GaInAg2Te4 (space group I-42m) by r²SCAN + SOC (remark: The undoped crystal's own electrons and holes change the coefficient by 10 μV/K or more up to 10¹⁸ per cm³ at 300 K, up to 10¹⁹ at 600 K and up to 10²⁰ at 900 K, and the second set's often at heavier doping and lower temperature too. Those values, of which some even have their sign reversed, hang on the gap, and on giving electrons and holes the same relaxation time. r2SCAN usually makes a gap too narrow. HSE06 gives these bands a gap of 0.43 eV) -> Seebeck coefficient α at 300 K without doping -107 uV/K, Seebeck coefficient α at 600 K without doping -113 uV/K, Seebeck coefficient α at 900 K without doping -110 uV/K
Ag2CuO4 (space group P21) by r²SCAN+U -> formation energy from the elements -0.35 eV/atom
film of TbMg(100) on GeSe(100), fit 3 by r²SCAN+rVV10 -> shortest interatomic distance across the interface 2.76 Å, interface dipole -0.916 eV
LaCoTeO6 (space group P312) by r²SCAN+U -> avg. on-site spring constant k of La 152 N/m, avg. on-site spring constant k of Co 493 N/m, avg. on-site spring constant k of Te 736 N/m, avg. on-site spring constant k of O 239 N/m